Within r2SCAN meta-GGA, CN2NbZr2 in Imm2, No. 44 is found to have a cell volume of 142.8 Å³ and a number of formula units Z of 2.